DFT results

Within r2SCAN+rVV10 with HSE06 band edges, a Co dopant on a Cu site (Co(Cu)) in Cu₂HgSiTe₃S (space group Cm, no. 8) (remark: further charges may be stable) is found to have an ε(0/+) − Ev of 0.37 eV and an Ec − ε(0/+) of 0.42 eV.
A complex of a F dopant on an O site and an Al dopant on a Hf site (F(O)–Al(Hf)) in monoclinic hafnium oxide (space group P2₁/c, no. 14) was studied in HSE, where its ε(0/+) − Ev equals 0.38 eV and its Ec − ε(0/+) equals 5.31 eV.
Within PBE0, F on O's site next to a vacancy of Zr in HfZrO4 (space group Pc) (an ordered alloy) (remark: the host may rearrange around F_O–v_Zr(0); F_O–v_Zr can rearrange into a lower defect) is found to have an ε(−/0) − Ev of 2.08 eV.
B on Ge's site in In2GeSe (space group I-42d) was studied in r2SCAN+rVV10 with HSE06 band edges, where its ε(−/0) − Ev equals 0.04 eV and its Ec − ε(−/0) equals 0.45 eV.
Ni on Si's site in amorphous Hf2Si2O5N2 (mean over sites) was studied in HSE (remark: this method failed its lab check in oxides; a learned potential made the glass), where its ε(2−/−) − Ev equals 1.72 eV and its Ec − ε(2−/−) equals 2.67 eV.
O vacancy in Ba5Pt2O9 (space group P321) (site 6g at 0.18 0.49 0.47) was studied in DD-RSH-CAM (remark: further charges may be stable), where its ε(0/+) − Ev equals 1.49 eV and its Ec − ε(0/+) equals 3.55 eV.
A Cu interstitial (Cuᵢ) in trigonal selenium was studied in HSE, where its ε(0/+) − Ev equals 1.06 eV, its Ec − ε(0/+) equals 0.51 eV, its ε(−/0) − Ev equals 1.29 eV and its Ec − ε(−/0) equals 0.28 eV.
A Se antisite on the As site (Se(As)) in Ba₂AsSe₃Br (space group Pnma, no. 62) was studied in HSE, where its ε(−/+) − Ev equals 1.34 eV, its Ec − ε(−/+) equals 1.25 eV, its ε(3−/−) − Ev equals 2.11 eV and its Ec − ε(3−/−) equals 0.48 eV.
Within PBE0, a complex of an O vacancy and a Ge dopant on a La site (V(O)–Ge(La)) in hexagonal lanthanum oxide is found to have an ε(+/3+) − Ev of 3.25 eV, an ε(−/+) − Ev of 4.48 eV and an ε(3−/−) − Ev of 4.69 eV.
Within HSE, a complex of a Ca dopant on a Ga site and a C dopant on a N site (Ca(Ga)–C(N)) in hexagonal gallium nitride is found to have an ε(−/2+) − Ev of 0.82 eV, an Ec − ε(−/2+) of 2.38 eV, an ε(2−/−) − Ev of 2.72 eV and an Ec − ε(2−/−) of 0.48 eV.
Within r2SCAN+rVV10 with HSE06 band edges, Mg on Dy's site in RbDyS2 (space group R-3m) (remark: 4f levels left out) is found to have an ε(−/0) − Ev of 0.62 eV and an Ec − ε(−/0) of 2.57 eV.
Within r2SCAN+rVV10 with HSE06 band edges, a native Sn interstitial (Snᵢ) in BaSnS₃ (space group Pnma, no. 62) (remark: further charges may be stable) is found to have an ε(2+/4+) − Ev of 0.41 eV, an Ec − ε(2+/4+) of 1.27 eV, an ε(0/2+) − Ev of 1.05 eV and an Ec − ε(0/2+) of 0.63 eV.